{"compound": "Y3Ru2Hg", "space_group": "P4/mmm", "method": "r²SCAN+rVV10", "magnetic moment per formula unit [μB]": 0.00}
{"compound": "BaSrCa14", "space_group": "Amm2", "method": "r²SCAN", "total spin moment [μB per formula unit]": 1.77}
{"compound": "ScBa2SbO3", "space_group": "P4/nmm", "method": "r²SCAN+rVV10", "magnetic moment per formula unit [μB]": 0.00}
{"compound": "Ti5Co", "space_group": "P4/mmm", "method": "r²SCAN+SOC", "total spin moment [μB per formula unit]": 0.24}